First-principles data

When KCuH$_2$ (space group R$\bar{3}$m, rhombohedral) is calculated with r2SCAN+rVV10, the formation energy from the elements is 0.00 eV/atom.

We ran r2SCAN on CsYSe$_2$ (space group P6$_3$/mmc, hexagonal) and found that its formation energy from the elements is -2.03 eV/atom.